{"formula": "dolomite-type BaTi(BO3)2", "xc": "GGA-PBE", "unit cell volume (hexagonal axes) [Å³]": 372.3, "number of atoms in the cell": 30}
{"formula": "Y3Te2", "sg": "R-3m, no. 166", "xc": "r²SCAN", "unit cell volume (hexagonal axes) [Å³]": 467.1, "number of formula units Z": 3, "volume per atom [Å³]": 31.14}
{"formula": "InCrO2", "sg": "R-3m", "xc": "r2SCAN+U", "unit cell volume (hexagonal axes) [Å³]": 151.7, "number of formula units Z": 3}
{"formula": "Ba2TaPt4Si3", "sg": "P-4m2, no. 115", "xc": "r2SCAN+SOC", "unit cell volume (10 atoms) [Å³]": 200.6, "volume per atom [Å³]": 20.06}
{"formula": "Ga3AlAs4", "sg": "Pm", "xc": "PET-OMat-S (machine-learned potential)", "unit cell volume [Å³]": 379.8, "number of formula units Z": 2}
{"formula": "ScMg6Y", "sg": "P4/mmm, no. 123", "xc": "r2SCAN+SOC", "unit cell volume [Å³]": 193.0, "number of atoms in the cell": 8}
{"formula": "GeS4", "sg": "C2, no. 5", "xc": "r2SCAN+rVV10", "unit cell volume (Z = 28) [Å³]": 3478}
{"formula": "ScFeAs", "sg": "Pnma, no. 62", "xc": "r²SCAN", "unit cell volume (12 atoms) [Å³]": 190.9}